First-principles data

We ran BLYP on Sn2InAg (P4/mmm) and found that its conventional cell volume is 112.0 Å³ and its number of atoms in the cell is 4. When Bi8Te3 (R-3m) is calculated with r²SCAN+rVV10, the unit cell volume (hexagonal axes, Z = 3) is 1157 Å³. When SnPbS2 (P4/mmm) is calculated with revTPSS, the unit-cell volume is 102.0 Å³ and the number of formula units Z is 1. When SiGe (P3m1) is calculated with DFT (LDA), the unit cell volume is 253.3 Å³ and the number of formula units Z is 6. We ran DFT-r2SCAN on Rh2CuNiAl2 (Cmcm) and found that its unit cell volume (Z = 4) is 366.3 Å³ and its volume per atom is 15.26 Å³. We ran r²SCAN+rVV10 on Sb4Se3S3 (P21/m) and found that its volume of the unit cell is 528.0 Å³ and its number of formula units Z is 2. We ran r²SCAN+U on Li3Ti2O5 (C2/m) and found that its cell volume is 350.4 Å³ and its number of formula units Z is 4. We ran r²SCAN+rVV10 on SnTa2O6 (C2/m) and found that its cell volume V (18 atoms) is 257.1 Å³. When Al2FeNb6 (P-62m) is calculated with DFT-HSE06, the unit cell volume is 150.0 Å³ and the number of atoms in the cell is 9. We ran r²SCAN+rVV10 on Mg2Ti2Se5 (P21/m) and found that its volume of the unit cell (18 atoms) is 367.7 Å³. We ran EAM (force field) on Ni7Pt2Co2 (C2/m) and found that its unit cell volume is 251.1 Å³, its number of atoms in the cell is 22 and its volume per atom is 11.41 Å³. We ran HSE06+D3 on Al2CaSe4 (R-3m) and found that its volume of the unit cell (hexagonal axes, Z = 3) is 517.6 Å³ and its volume per atom is 24.65 Å³. We ran DFT-HSE06 on GeSi2 (I41/amd) and found that its cell volume V is 251.3 Å³ and its number of atoms in the cell is 12. We ran SevenNet-l3i5 (machine-learned potential) on γ-TeO2 and found that its unit cell volume (Z = 4) is 201.1 Å³ and its volume per atom is 16.76 Å³. When Rh3Ru4 (P63/m) is calculated with DFT-r2SCAN, the unit cell volume is 190.2 Å³ and the number of formula units Z is 2. When AlTi12Si5C6 (P-62m) is calculated with DFT-r2SCAN, the unit-cell volume is 312.7 Å³ and the number of formula units Z is 1. When K5FrF6 (C2/m) is calculated with DFT-r2SCAN, the volume of the unit cell (Z = 2) is 494.2 Å³. We ran PET-OMat-S (machine-learned potential) on CoMo5Nb6 (Immm) and found that its volume of the unit cell (24 atoms) is 397.6 Å³ and its volume per atom is 16.57 Å³. We ran r²SCAN+rVV10 on Na11Si6As5Te22 (C2) and found that its unit-cell volume (88 atoms) is 2630 Å³. We ran HSEsol on GaCo5B2 (Immm) (remark: doubtful: it relaxed to a cell whose proportions differ from the given one's by over 8%) and found that its volume of the conventional unit cell (16 atoms) is 159.3 Å³. When Mg3PdAl3Ge2 (P-62m) is calculated with PET-OMat-S (machine-learned potential), the unit cell volume (9 atoms) is 162.4 Å³ and the volume per atom is 18.05 Å³. We ran r²SCAN+rVV10 on K2TbDyS4 (P2/m) and found that its volume of the conventional unit cell is 204.1 Å³ and its number of formula units Z is 1. When Fe2SrAs2 (I4/mmm) is calculated with PBE+D3, the volume of the unit cell (10 atoms) is 179.9 Å³ and the volume per atom is 17.99 Å³. We ran DFT-r2SCAN on Mo4Cr (I4/m) and found that its unit-cell volume is 150.1 Å³ and its number of atoms in the cell is 10.